Computed values

According to r²SCAN+rVV10, PdPtGe₂S₄Se₂ (#8) has a volume of the conventional unit cell of 450.0 Å³ and a number of formula units Z of 2.
At the PBEsol level, Zr₂Pd₂Sn (#127) shows a volume of the conventional unit cell of 188.6 Å³ and a number of formula units Z of 2.
According to RPBE, Tl-2212 (Tl₂Ba₂CaCu₂O₈) has a volume of the conventional unit cell (Z = 2) of 479.1 Å³ and a volume per atom of 15.97 Å³.
According to PBEsol, Cu2Co2TeO6 (C2/m) has a volume of the conventional unit cell of 244.0 Å³ and a number of atoms in the cell of 22.
According to PBEsol, CaCuP (#194) has a volume of the conventional unit cell (6 atoms) of 107.0 Å³ and a volume per atom of 17.84 Å³.
At the PBE+D3(BJ) level, Bi2Nb2TeSe7 (Pm) shows a volume of the conventional unit cell (12 atoms) of 314.2 Å³.
At the rVV10 level, Mo₃ReS₇Te (#156) shows a volume of the conventional unit cell (12 atoms) of 230.7 Å³.
According to PBEsol, La₂AuCdSi₂ (#187) has a volume of the conventional unit cell of 140.3 Å³, a number of atoms in the cell of 6 and a volume per atom of 23.38 Å³.
According to r²SCAN+D4, K₂Mg₂PBi (#99) has a volume of the conventional unit cell of 173.4 Å³ and a number of formula units Z of 1.
According to HISS, CaCo₂SiGe (#107) has a volume of the conventional unit cell (10 atoms) of 150.7 Å³.
At the r2SCAN level, Mn₃CuN (#115) shows a volume of the conventional unit cell of 60.38 Å³ and a number of formula units Z of 1.
According to PBE+D3(BJ), Ti3V2S2Se8 (P3m1) has a volume of the conventional unit cell (Z = 1) of 289.3 Å³.
According to PBEsol, Cs2Li3H5 (C2/m) has a volume of the conventional unit cell of 327.2 Å³ and a number of atoms in the cell of 20.
At the BEEF-vdW level, Zr₃CuP (#63) shows a volume of the conventional unit cell (Z = 4) of 395.6 Å³.
At the optPBE-vdW level, RhIn₃ (#62) shows a volume of the conventional unit cell of 348.0 Å³ and a number of atoms in the cell of 16.
According to r2SCAN, Rb₂CuCdF₆ (#123) has a volume of the conventional unit cell (10 atoms) of 153.5 Å³.
At the BEEF-vdW level, Mn4CuC2As (P-6m2) shows a volume of the conventional unit cell of 90.16 Å³, a number of atoms in the cell of 8 and a volume per atom of 11.27 Å³.
At the MS1 level, Al₅NAs₂Sb₂ (#160) shows a volume of the conventional unit cell (hexagonal axes) of 691.6 Å³ and a number of formula units Z of 3.
At the HISS level, Ca₂ZnAl₆ (#12) shows a volume of the conventional unit cell (18 atoms) of 363.2 Å³.
According to MACE-MPA-0 (machine-learned potential), MgScPdCu (#216) has a volume of the conventional unit cell of 271.7 Å³ and a number of formula units Z of 4.
At the r2SCAN level, Cu₂AgZn₂Al₂ (#12) shows a volume of the conventional unit cell (14 atoms) of 195.6 Å³.
According to PET-MAD-S 1.6 (machine-learned potential), Cd₂Sn₂STe₃ (#47) has a volume of the conventional unit cell of 225.9 Å³ and a number of formula units Z of 1.
According to PBEsol, AgCuAl₂ (#187) has a volume of the conventional unit cell (4 atoms) of 58.99 Å³.
At the PBEsol level, In5AlP6 (Pmm2) shows a volume of the conventional unit cell of 293.6 Å³ and a number of atoms in the cell of 12.